Simulation summary

Mg8Hg7GeO16 (space group C2/m) was studied in B3LYP, where its net magnetic moment equals 0.00 μB per formula unit.

Within r²SCAN, Tl$_2$Mn$_2$TiSe$_4$ (space group C2/m, No. 12) is found to have a net magnetic moment of 0.00 μB per formula unit.

Fe2Ni3Ag3 (space group P4mm) was studied in GGA-PBEsol (remark: another spin order may be lower), where its net magnetic moment equals 8.30 μB per formula unit.

Within r²SCAN, Yb6Ni3Al7O24 (space group I-43d) (remark: the magnetic order is undecided) is found to have a net magnetic moment of 5.00 μB per formula unit.

NpF5 (space group C2/c) was studied in r2SCAN+rVV10, where its net magnetic moment equals 2.00 μB per formula unit.

PtSiS (space group Pbca, No. 61) was studied in r²SCAN, where its net magnetic moment equals 0.00 μB per formula unit.

Within GGA-PBEsol, Mn$_4$Pd$_4$BiSb$_3$ (space group P$\bar{4}$3m, No. 215) (remark: another spin order may be lower) is found to have a net magnetic moment of 16.25 μB per formula unit.

Mn$_3$PtN (space group P$\bar{4}$m2, No. 115) was studied in GGA-PBEsol, where its net magnetic moment equals 0.00 μB per formula unit.

Within r²SCAN, ScNiP (space group P-6m2) is found to have a net magnetic moment of 0.00 μB per formula unit.

CaTa$_2$O$_4$ (space group Pmc2$_1$, No. 26) was studied in r²SCAN, where its net magnetic moment equals 0.00 μB per formula unit.

Within r²SCAN, CrTi2NbN4 (space group Cmmm) is found to have a net magnetic moment of 0.00 μB per formula unit.

Cu$_2$MgSiSeS$_3$ (space group Cm, No. 8) was studied in HSE, where its net magnetic moment equals 0.00 μB per formula unit.

Within GGA-PBEsol, BaCaMn$_4$As$_4$ (space group Pm, No. 6) (remark: not the ground state) is found to have a net magnetic moment of 9.51 μB per formula unit.

YSc15In16S48 (space group P1) was studied in HSE06+D3, where its net magnetic moment equals 0.00 μB per formula unit.

La$_4$C$_2$I$_5$ (space group Immm, No. 71) was studied in r2SCAN+rVV10, where its net magnetic moment equals 0.00 μB per formula unit.

Ag22Cu8TiTa8MoTe40 (space group P-4) was studied in r²SCAN, where its net magnetic moment equals 0.00 μB per formula unit.

BaSrFeSbO$_6$ (space group F$\bar{4}$3m, No. 216) was studied in r²SCAN (remark: another spin order may be lower), where its net magnetic moment equals 5.0 μB per formula unit.

MnCuP (space group P4/nmm) was studied in HSE06+D3, where its net magnetic moment equals 0.00 μB per formula unit.

Cd$_4$Co$_6$MoO$_{16}$ (space group Fmm2, No. 42) was studied in PBE+U, where its net magnetic moment equals 0.00 μB per formula unit.

Within r²SCAN, IrSb$_6$O$_{12}$ (space group R$\bar{3}$, No. 148) is found to have a net magnetic moment of 0.00 μB per formula unit.

CsNb3SnSb2 (space group P-3m1) was studied in r2SCAN+rVV10, where its net magnetic moment equals 0.00 μB per formula unit.

OsGa3 (space group P42/mnm) was studied in r²SCAN, where its net magnetic moment equals 0.00 μB per formula unit.

Fe$_4$Co$_4$PtNi (space group Amm2, No. 38) was studied in GGA-PBEsol (remark: another spin order may be lower), where its net magnetic moment equals 17.33 μB per formula unit.

Within r2SCAN+rVV10, Cd3In2S6 (space group R3) is found to have a net magnetic moment of 0.00 μB per formula unit.

Within HSE, RbScO2 (space group I-42d) is found to have a net magnetic moment of 0.00 μB per formula unit.

Within r²SCAN, Dy$_3$Au$_3$P$_4$ (space group I$\bar{4}$3d, No. 220) (remark: 4f moments left out) is found to have a net magnetic moment of 0.00 μB per formula unit.

Within r²SCAN, ZnCo$_3$S$_4$ (space group I$\bar{4}$2m, No. 121) is found to have a net magnetic moment of 0.00 μB per formula unit.

ZnGa2SiAs4 (space group I-42m) was studied in r²SCAN, where its net magnetic moment equals 0.00 μB per formula unit.

LiGaH$_4$ (space group I4$_1$/amd, No. 141) was studied in GGA-PBEsol, where its net magnetic moment equals 0.00 μB per formula unit.

SrMnGaF$_7$ (space group C2, No. 5) was studied in PBE+U, where its net magnetic moment equals 0.00 μB per formula unit.

Within HSEsol, Li$_2$ZnSiSe$_4$ (space group Pna2$_1$, No. 33) is found to have a net magnetic moment of 0.00 μB per formula unit.

Within r2SCAN+rVV10, KCaSb (space group P4/nmm, No. 129) is found to have a net magnetic moment of 0.00 μB per formula unit.